DFT results

- Zr-Au compound ZrAu₂ (#139): revTPSS unit cell dimension a 3.538 Å, c 8.786 Å; vs expt.: a = 3.544, c = 8.732 Å (MoSi2 type)
- HfGeO4 (I41/a): HSEsol unit cell dimension a 4.821 Å, c 10.410 Å; vs expt.: a = 4.85, c = 10.5 Å (scheelite)